LaNbO6Pb2 [I4/m] was studied in HSE, where its cell volume equals 305.7 Å³, its number of atoms in the cell equals 20 and its volume per atom equals 15.29 Å³.